Calculated properties

Crystal  Space group  Method  Result
tetragonal Sr2GaO4  I4/mmm  HSE06  unit cell volume (14 atoms) 191.0 Å³
orthorhombic Ti6MoCu  Pmmm  HSE06  unit cell volume 129.0 Å³; number of atoms in the cell 8; volume per atom 16.12 Å³
WMoGe2Si2  P4/mmm  PBEsol  unit cell volume 84.44 Å³; number of formula units Z 1
monoclinic La3Lu3Bi2O6  Cm  PBEsol  unit cell volume (Z = 2) 544.4 Å³
ZnAlGaO4  Imma  MACE-MPA-0 (machine-learned potential)  unit cell volume 288.3 Å³; number of formula units Z 4
beta-bismuth tetratitanate  -  r2SCAN  unit cell volume (Z = 2) 414.7 Å³
tetragonal AlGeAsO6  P42nm  r2SCAN+rVV10  unit cell volume (Z = 2) 161.8 Å³
Hg2TeO4  P2/c  MACE-MPA-0+D3(BJ) (machine-learned potential)  unit cell volume 278.8 Å³; number of formula units Z 2; volume per atom 19.92 Å³